Computed values

According to r2SCAN+rVV10, Mo0.75W0.25Se2 on WSe2 has an E_bind of 17.43 meV/Å², an interlayer distance d of 3.538 angstrom and an interfacial dipole step ΔV of 0.037 eV.

According to r2SCAN+rVV10, a PtTe₂/Mo₀.₅W₀.₅Te₂ van der Waals heterostructure has an E_bind of 15.7 meV/Å², an interlayer distance d of 3.82 angstrom and an interfacial dipole step ΔV of 0.104 eV.

According to r2SCAN+rVV10, a PtTeS/MoS₂ van der Waals heterostructure has an E_bind of 16.22 meV/Å², an interlayer distance d of 3.384 angstrom and an interfacial dipole step ΔV of 0.088 eV.

At the r2SCAN+rVV10 level, ZrNI on MoTeSe shows an E_bind of 16.0 meV/Å², an interlayer distance d of 3.68 angstrom and an interfacial dipole step ΔV of -0.0967 eV.

At the r2SCAN+rVV10 level, a GaGeTe/In2Se3-oct van der Waals heterostructure (remark: unreliable, as it has next to no gap) shows an E_bind of 13.53 meV/Å², an interlayer distance d of 3.643 angstrom and an interfacial dipole step ΔV of -0.624 eV.

According to r2SCAN+rVV10, a PtS₂/WSe₂ van der Waals heterostructure has an E_bind of 16.0 meV/Å², an interlayer distance d of 3.45 angstrom and an interfacial dipole step ΔV of 0.0727 eV.

According to r2SCAN+rVV10, WSTe on ZrSe2 (remark: unreliable, as it has next to no gap) has an E_bind of 16.9 meV/Å² and an interlayer distance d of 3.65 angstrom.

At the r2SCAN+rVV10 level, an In2Se3-tet/GaSe van der Waals heterostructure shows an E_bind of 11.91 meV/Å², an interlayer distance d of 3.527 angstrom and an interfacial dipole step ΔV of 0.026 eV.

At the r2SCAN+rVV10 level, MoO3 on GaSe (remark: unreliable, as it has next to no gap) shows an E_bind of 9.49 meV/Å².

At the r2SCAN+rVV10 level, a CF/SnSe₂ van der Waals heterostructure shows an E_bind of 12.2 meV/Å², an interlayer distance d of 3.10 angstrom and an interfacial dipole step ΔV of -0.0733 eV.

At the r2SCAN+rVV10 level, a BiOI/GaS van der Waals heterostructure shows an E_bind of 11.8 meV/Å², an interlayer distance d of 3.61 angstrom and an interfacial dipole step ΔV of -0.00859 eV.

At the r2SCAN+rVV10 level, PtSeS on PbI2 shows an E_bind of 10.7 meV/Å², an interlayer distance d of 3.55 angstrom and an interfacial dipole step ΔV of 0.118 eV.

According to r2SCAN+rVV10, a PdSe₂/ZrSeS van der Waals heterostructure has an E_bind of 13.9 meV/Å², an interlayer distance d of 3.22 angstrom and an interfacial dipole step ΔV of -0.103 eV.

At the r2SCAN+rVV10 level, a TiNBr/MoSe₂ van der Waals heterostructure (remark: unreliable, as it has next to no gap) shows an E_bind of 13.29 meV/Å², an interlayer distance d of 3.53 angstrom and an interfacial dipole step ΔV of -0.045 eV.

According to r2SCAN+rVV10, BiOBr on GeS has an E_bind of 13.54 meV/Å², an interlayer distance d of 3.374 angstrom and an interfacial dipole step ΔV of -0.097 eV.

According to r2SCAN+rVV10, PtSTe on GaSe has an E_bind of 12.96 meV/Å², an interlayer distance d of 3.795 angstrom and an interfacial dipole step ΔV of 0.011 eV.

At the r2SCAN+rVV10 level, a MoTeS/WS₂ van der Waals heterostructure shows an E_bind of 17.8 meV/Å², an interlayer distance d of 3.37 angstrom and an interfacial dipole step ΔV of 0.0539 eV.

At the r2SCAN+rVV10 level, a WSi₂N₄/Bi₂Se₃ van der Waals heterostructure shows an E_bind of 16.1 meV/Å² and an interfacial dipole step ΔV of -0.128 eV.

At the r2SCAN+rVV10 level, GeS on PtSTe shows an E_bind of 18.52 meV/Å², an interlayer distance d of 3.409 angstrom and an interfacial dipole step ΔV of 0.09 eV.

According to r2SCAN+rVV10, SnS on MoTe2 has an E_bind of 19.63 meV/Å², an interlayer distance d of 3.565 angstrom and an interfacial dipole step ΔV of 0.022 eV.

At the r2SCAN+rVV10 level, a WTeS/PdSe₂ van der Waals heterostructure shows an E_bind of 16.0 meV/Å², an interlayer distance d of 3.24 angstrom and an interfacial dipole step ΔV of 0.0240 eV.

At the r2SCAN+rVV10 level, MoSeTe on ZrSe2 (remark: unreliable, as it has next to no gap) shows an E_bind of 15.9 meV/Å², an interlayer distance d of 3.66 angstrom and an interfacial dipole step ΔV of -0.260 eV.

According to r2SCAN+rVV10, WSSe on MoO3 (remark: unreliable, as it has next to no gap) has an E_bind of 13.94 meV/Å².